DFT results

Task: estimate the PET-OMAD-S (machine-learned potential) result for K2CdSnS4 in I-4.
Answer: conventional cell volume (16 atoms) 452.2 Å³

Task: estimate the PBEsol+U result for ordered Mg0.5Hg0.25Zn0.25Te0.75S0.25 in Cm, no. 8.
Answer: volume of the conventional unit cell (16 atoms) 468.5 Å³

Q: What does GGA-PBEsol give for PdAu6In2 in C2/m, no. 12?
A: The volume of the unit cell is 316.0 Å³ and the number of formula units Z is 2.

Q: What does rigid-ion Morse (force field) give for SnGe3O8 in C2/m, no. 12?
A: The unit-cell volume is 240.0 Å³ and the number of formula units Z is 2.

Task: estimate the r2SCAN+rVV10 result for K3Sb2 in C2/c, no. 15.
Answer: volume of the unit cell (20 atoms) 765.7 Å³

Task: estimate the r²SCAN result for Sb16O23 in P-421m.
Answer: unit cell volume 1441 Å³ and number of atoms in the cell 78

Task: estimate the r2SCANh result for Mg14FeSnSi8O32 in P-1, no. 2.
Answer: unit cell volume (56 atoms) 592.5 Å³

Q: What does GGA-PBE give for TaMoGe2Si2 in Amm2, no. 38?
A: The volume of the unit cell is 180.7 Å³, the number of formula units Z is 2 and the volume per atom is 15.06 Å³.

Q: What does r²SCAN give for CaCo2H6 in Pmma?
A: The cell volume (Z = 2) is 146.2 Å³.

Task: estimate the GGA-PBE result for ordered LiIn0.5Al0.5 in Fm-3m, no. 225.
Answer: volume of the unit cell (16 atoms) 280.4 Å³

Q: What does r²SCAN give for Ba2TiO3(TeO3) in R3m, no. 160?
A: The unit cell volume (hexagonal axes) is 454.8 Å³ and the number of formula units Z is 3.

Q: What does GGA-PBEsol give for ordered In0.75Al0.25P0.75As0.25 in Pmm2, no. 25?
A: The volume of the unit cell is 197.6 Å³, the number of atoms in the cell is 8 and the volume per atom is 24.70 Å³.